Calculated properties

r2SCAN+rVV10 gives La3C2 in P-3m1 a layer thickness between outermost nuclei of 6.03 Å, a layer strain when freed of -0.4 %, a layer spacing in the crystal of 10.13 Å and a shortest contact between layers of 4.67 Å.
r2SCAN predicts that SrLaAl3O7 in Cmm2 has an electron density of states mass of 0.50 m_e, an effective density of conduction states at 300 K of 8.9e+18 per cm³, a distance to the next conduction band of 0.44 eV, a hole mass of 6.2 m_e, a hole density of states mass of 7.9 m_e and an effective density of valence states at 300 K of 5.5e+20 per cm³.